Computed values

InLiGeO4 in Pnma, orthorhombic by r2SCAN+rVV10 -> unit-cell volume 322.8 Å³, number of formula units Z 4, volume per atom 11.53 Å³
lithium chromium oxide in Fd-3m, cubic by r2SCAN+U -> unit-cell volume (64 atoms) 556.8 Å³
MoVTe4 in P-6m2 by rVV10 -> unit-cell volume 160.1 Å³, number of formula units Z 1
AlSc3Y2N6 in Cm, monoclinic by PET-OMat-S (machine-learned potential) -> unit-cell volume 294.9 Å³, number of formula units Z 2
Ge3C in R3m by GGA-PBEsol -> unit-cell volume (hexagonal axes) 205.1 Å³, number of atoms in the cell 12
AuAg3Ti4Zr4 in I4mm, tetragonal by r2SCAN+SOC -> unit-cell volume 457.7 Å³, number of formula units Z 2
L10 FePt by GGA-PBEsol (remark: not the ground state; doubtful: the run may have ended in a false, metastable or unconverged electronic or spin state) -> unit-cell volume 26.81 Å³, number of atoms in the cell 2
half-Heusler CoVGe by GGA-PBEsol -> unit-cell volume 161.6 Å³, number of atoms in the cell 12
NiPt2Hf in I4/mmm, tetragonal by rev-vdW-DF2 -> unit-cell volume (8 atoms) 121.4 Å³
Zr11N12 in R-3m, rhombohedral by r²SCAN -> unit-cell volume (hexagonal axes, 69 atoms) 843.9 Å³
NiPtCoMn in Pmmm, orthorhombic by PET-OMat-S (machine-learned potential) -> unit-cell volume (4 atoms) 50.08 Å³
NpCs2O2F4 in C2/m, monoclinic by r²SCAN -> unit-cell volume (Z = 2) 365.2 Å³, volume per atom 20.29 Å³